Computed values

r²SCAN+rVV10 run on ordered CdSe0.5S0.5 [P3m1] finished: constant-volume specific heat capacity at 298 K = 0.281 J g⁻¹ K⁻¹
r²SCAN+rVV10 run on CsTmCdTe3 [Cmcm] finished: constant-volume specific heat capacity at 298 K = 0.184 J g⁻¹ K⁻¹
r2SCAN run on Na2SnO3 [C2/c] finished: constant-volume specific heat capacity at 298 K = 0.567 J g⁻¹ K⁻¹
r²SCAN+rVV10 run on ordered AgIn0.5Ga0.5Se2 [I-4] finished: constant-volume specific heat capacity at 298 K = 0.267 J g⁻¹ K⁻¹
r2SCAN run on SrPO3F [P21/c] finished: constant-volume specific heat capacity at 298 K = 0.567 J g⁻¹ K⁻¹
r2SCAN run on LaInS3 [Pnma] finished: constant-volume specific heat capacity at 298 K = 0.332 J g⁻¹ K⁻¹
r2SCAN run on Mg2SnO4 [Pbam] finished: constant-volume specific heat capacity at 298 K = 0.563 J g⁻¹ K⁻¹
r2SCAN run on MnGa2Se4 [I-42m] finished: constant-volume specific heat capacity at 298 K = 0.323 J g⁻¹ K⁻¹
r²SCAN+rVV10 run on Ba2FeSbS5 [Pnma] finished: constant-volume specific heat capacity at 298 K = 0.340 J g⁻¹ K⁻¹
r²SCAN+U run on rhabdophane-type CePO4 finished: constant-volume specific heat capacity at 298 K = 0.433 J g⁻¹ K⁻¹
r2SCAN run on BaGaAlO4 [C2] finished: constant-volume specific heat capacity at 298 K = 0.436 J g⁻¹ K⁻¹
r²SCAN+rVV10 run on ordered CdTe0.5S0.5 [R3m] finished: constant-volume specific heat capacity at 298 K = 0.248 J g⁻¹ K⁻¹
r²SCAN+U run on ordered Rb0.5Na3.5CoO3 [C2/m] finished: constant-volume specific heat capacity at 298 K = 0.750 J g⁻¹ K⁻¹
r²SCAN+rVV10 run on stannite Cu2ZnSiTe4 [I-42m] finished: constant-volume specific heat capacity at 298 K = 0.258 J g⁻¹ K⁻¹
r2SCAN run on α-Si3N4 [P31c] finished: constant-volume specific heat capacity at 298 K = 0.648 J g⁻¹ K⁻¹
r²SCAN+U run on γ-Ni2SiO4 finished: constant-volume specific heat capacity at 298 K = 0.576 J g⁻¹ K⁻¹